| formula | symmetry | case | method | remark | E_f [eV] |
|---|---|---|---|---|---|
| double perovskite Ba₂EuNbO₆ | I4/m | neutral vacant oxygen site (VO) (6-fold site), 30-atom cell, μ_i = μ_i(pure element) | r²SCAN | doubtful: the run may have ended in a false, metastable or unconverged electronic or spin state | 4.11 |
| VW₃Se₈ | Pmm2 | neutral vacant tungsten site (Va_W) (site 1 of 3), 24-atom cell, μ_i = μ_i(pure element) | r2SCAN+D3(BJ) | - | 3.68 |
| YNbO4 | P2/c | neutral O interstitial, 24-atom cell, from the pure elements | MACE-MPA-0 (machine-learned potential) | - | 1.42 |
| CaRuFeP₂ | I4̄m2 | neutral iron self-interstitial (Feᵢ), 25-atom cell, μ_i = μ_i(pure element) | GGA-PBEsol | doubtful | 2.69 |
| tellurobismuthite (Bi₂Te₃) | - | neutral vacant tellurium site (VTe), in the tellurium-rich limit | r2SCAN+D4 | - | 1.80 |
| Ti₄Fe₃Pd | P4/mmm | neutral vacant iron site (VFe) (site 2 of 3), 32-atom cell, μ_i = μ_i(pure element) | TM | doubtful: it includes the strain energy of another functional's geometry | 1.71 |
| Nb₁₄WMn | P4/mmm | neutral manganese on the niobium site (MnNb) (site 4 of 5), 32-atom cell, μ_i = μ_i(pure element) | PET-OMat-S (machine-learned potential) | - | 0.11 |
| CdHg₂ZnTe₄ | P1 | neutral vacant cadmium site (VCd), 32-atom cell, μ_i = μ_i(pure element) | GGA-PBEsol | - | 1.97 |
| BaLaTe₂ | R3m | neutral barium self-interstitial (Baᵢ), 28-atom cell, μ_i = μ_i(pure element) | rMS-RPBEl | doubtful: it includes the strain energy of another functional's geometry | 2.16 |
| chalcopyrite CuInSe₂ | I4̄2d | neutral vacant copper site (VCu), in the copper-rich limit | r²SCAN | - | 0.43 |
| Sr2Cu2O5 | Pbam | neutral Sr vacancy, Sr-rich | r²SCAN | - | 9.38 |
| Ca₂PO₃N | Pnma | neutral vacant nitrogen site (VN), in the nitrogen-rich limit | r²SCAN | - | 4.07 |
| PtAu₂Cu₃ | C2/m | neutral copper on the platinum site (CuPt), 36-atom cell, μ_i = μ_i(pure element) | r²SCAN | - | 0.43 |
| Ti₂ZnN MAX phase | - | neutral vacant nitrogen site (VN), in the nitrogen-rich limit | r²SCAN | - | 5.03 |
| LaNi₂Si | R3̄m | neutral vacant nickel site (VNi), in the nickel-rich limit | r²SCAN | - | 1.12 |
| Cs₂LiCrI₆ | P3̄m1 | neutral interstitial oxygen (Oᵢ), 30-atom cell, μ_i = μ_i(pure element) | r2SCAN+rVV10 | doubtful: it includes the strain energy of another functional's geometry | 1.82 |
| Ba₄P₃ | Pbam | neutral vacant phosphorus site (VP), 4f position, fractional coordinates 0, 0.5, 0.1, P-rich chemical potential | r2SCAN+rVV10 | - | 2.35 |
| Mg₂CoNiIr₂ | Ama2 | neutral vacant magnesium site (VMg), in the magnesium-rich limit | r²SCAN | - | 2.79 |
| La₇Pd₃ | P6₃mc | neutral vacant palladium site (VPd), in the palladium-rich limit | r²SCAN | - | 2.18 |
| Nb₂Ru₃Al | P4/mmm | neutral niobium on the ruthenium site (NbRu) (8-fold site), 24-atom cell, μ_i = μ_i(pure element) | TM | doubtful: it includes the strain energy of another functional's geometry | -0.28 |
| V₂CS₂ | P3̄m1 | neutral sulfur on the carbon site (S_C), 35-atom cell, μ_i = μ_i(pure element) | HSE06+D3(BJ) | doubtful: it includes the strain energy of another functional's geometry | 0.11 |
| CsCl-type BaTe | - | neutral tellurium self-interstitial (Teᵢ), supercell of 32 atoms, under barium-rich conditions | TPSS | doubtful: it includes the strain energy of another functional's geometry | 4.39 |
| TiPd6Bi | P4/mmm | neutral Bi vacancy, 32-atom cell, from the pure elements | SevenNet-0 (machine-learned potential) | - | 1.60 |
| MgCd7Te8 | Fmm2 | neutral Te vacancy (site 3 of 4), 32-atom cell, from the pure elements | HSE | - | 2.97 |
| AlSnS₂ | R3̄m | neutral vacant sulfur site (VS), 28-atom cell, μ_i = μ_i(pure element) | PET-OMAD-S (machine-learned potential) | - | 1.35 |
| Co₃Ga₃Ge | R3̄m | neutral gallium on the cobalt site (GaCo), 28-atom cell, μ_i = μ_i(pure element) | GGA-PBEsol | - | 2.12 |
| Ta₄N₅ | I4/m | neutral vacant tantalum site (VTa), in the tantalum-rich limit | r²SCAN | - | 2.00 |
| Zn₂In₃AlO₈ | R3̄m | neutral vacant oxygen site (VO) (next to 3 In and 1 Zn), 28-atom cell, μ_i = μ_i(pure element) | GGA-PBEsol | - | 3.96 |
| LaRuRhAs2 | I-4m2 | neutral Ru interstitial, 25-atom cell, from the pure elements | r2SCAN+D3(BJ) | - | 1.96 |
| Au₃Ag₂ | I4/mmm | neutral silver on the gold site (AgAu) (next to 8 Ag and 4 Au), supercell of 25 atoms, under silver-rich conditions | rMS-RPBEl | doubtful: it includes the strain energy of another functional's geometry | -0.02 |
| CsPbI₃ | Cmcm | neutral iodine on the lead site (IPb), 30-atom cell, μ_i = μ_i(pure element) | r²SCAN | doubtful: the cell, or its vacuum, may be too small for this result | 3.27 |
| ZrSiC2 | P3m1 | neutral Si vacancy, 36-atom cell, from the pure elements | HSE | doubtful: it includes the strain energy of another functional's geometry | 7.14 |